orthorhombic LiPtZn3 (Cmcm, No. 63)
functional: r²SCAN
volume of the conventional unit cell: 274.8 Å³
number of atoms in the cell: 20

orthorhombic CeRuAl (Pnma, No. 62)
functional: r²SCAN
volume of the conventional unit cell (Z = 8): 465.6 Å³

Sr2MnFeO6 (P3m1)
functional: r2SCAN+U
volume of the conventional unit cell: 237.0 Å³
number of atoms in the cell: 20
volume per atom: 11.85 Å³

rhombohedral Ba2BiCl (R-3m, No. 166)
functional: r2SCAN+rVV10
volume of the conventional unit cell (hexagonal axes, Z = 3): 474.4 Å³

orthorhombic Fe3Co7 (Cmmm, No. 65)
functional: r²SCAN
volume of the conventional unit cell: 224.8 Å³
number of atoms in the cell: 20
volume per atom: 11.24 Å³

tetragonal La4AsS7 (P-4m2, No. 115)
functional: GGA-PBEsol
volume of the conventional unit cell: 263.8 Å³
number of atoms in the cell: 12

tetragonal PtAu2Al (I-4m2, No. 119)
functional: HSE
volume of the conventional unit cell (8 atoms): 127.5 Å³
volume per atom: 15.94 Å³

tetragonal W2Ni6SiGe3 (I4mm, No. 107)
functional: MACE-MPA-0 (machine-learned potential)
volume of the conventional unit cell: 298.3 Å³
number of formula units Z: 2